According to DFT (r2SCAN), CoIrLa2N (#123) has a reflectivity (450 nm) of 51 %, a reflectivity (550 nm) of 56 %, a reflectivity (633 nm) of 56 % and a reflectivity (650 nm) of 55 %.
At the DFT (r2SCAN) level, CaPt4Sr2Zn3 (#115) shows a reflectivity (450 nm) of 42 %, a reflectivity (550 nm) of 54 %, a reflectivity (633 nm) of 55 % and a reflectivity (650 nm) of 56 %.
According to DFT (r2SCAN), Ba8InPdPt2 (#10) has a reflectivity (450 nm) of 23 %, a reflectivity (550 nm) of 55 %, a reflectivity (633 nm) of 60 % and a reflectivity (650 nm) of 60 %.
At the DFT (r2SCAN) level, CuLaPd4Sb2 (#166) shows a reflectivity (450 nm) of 45 %, a reflectivity (550 nm) of 45 %, a reflectivity (633 nm) of 53 % and a reflectivity (650 nm) of 55 %.
According to DFT (r2SCAN), Y2Sn5 (Pmmn) has a reflectivity (450 nm) of 55 %, a reflectivity (550 nm) of 60 %, a reflectivity (633 nm) of 62 % and a reflectivity (650 nm) of 63 %.
At the DFT (r2SCAN) level, LiPZr (#139) shows a reflectivity (450 nm) of 39 %, a reflectivity (550 nm) of 46 %, a reflectivity (633 nm) of 47 % and a reflectivity (650 nm) of 49 %.
At the DFT (r2SCAN) level, Ir2Si (#225) shows a reflectivity (450 nm) of 38 %, a reflectivity (550 nm) of 74 %, a reflectivity (633 nm) of 75 % and a reflectivity (650 nm) of 79 %.
At the DFT (r2SCAN) level, Ca2Mg9Sr (#166) shows a reflectivity (450 nm) of 72 %, a reflectivity (550 nm) of 72 %, a reflectivity (633 nm) of 74 % and a reflectivity (650 nm) of 75 %.
At the DFT (r2SCAN) level, Ag2SSe (#8) shows a reflectivity (450 nm) of 52 %, a reflectivity (550 nm) of 62 %, a reflectivity (633 nm) of 61 % and a reflectivity (650 nm) of 61 %.
According to DFT (r2SCAN), AgCa4CuN2 (#38) has a reflectivity (450 nm) of 46 %, a reflectivity (550 nm) of 41 %, a reflectivity (633 nm) of 48 % and a reflectivity (650 nm) of 49 %.
At the DFT (r2SCAN) level, Cu5Pd2Rh (#139) shows a reflectivity (450 nm) of 59 %, a reflectivity (550 nm) of 63 %, a reflectivity (633 nm) of 65 % and a reflectivity (650 nm) of 66 %.
At the DFT (r2SCAN) level, CaCuRhSr (#38) shows a reflectivity (450 nm) of 44 %, a reflectivity (550 nm) of 49 %, a reflectivity (633 nm) of 54 % and a reflectivity (650 nm) of 54 %.
According to DFT (r2SCAN), Bi2Pd6Te (#71) has a reflectivity (450 nm) of 43 %, a reflectivity (550 nm) of 50 %, a reflectivity (633 nm) of 50 % and a reflectivity (650 nm) of 50 %.
According to DFT (r2SCAN), Sr2AgIn7 (P-4m2) has a reflectivity (450 nm) of 66 %, a reflectivity (550 nm) of 59 %, a reflectivity (633 nm) of 61 % and a reflectivity (650 nm) of 61 %.
According to DFT (r2SCAN), Au3Sb2Sn (#139) has a reflectivity (450 nm) of 82 %, a reflectivity (550 nm) of 82 %, a reflectivity (633 nm) of 82 % and a reflectivity (650 nm) of 82 %.
According to DFT (r2SCAN), Au2BiDy5 (#140) has a reflectivity (450 nm) of 38 %, a reflectivity (550 nm) of 45 %, a reflectivity (633 nm) of 50 % and a reflectivity (650 nm) of 51 %.